First-principles data

SnAlBa [P-6m2] / DFT (r2SCAN) / magnetic moment 0.00 μB/atom